With r²SCAN, we obtain for K2Mo3Se6W3 (P-6, hexagonal) a unit cell volume of 329.8 Å³, a number of formula units Z of 1 and a volume per atom of 23.56 Å³.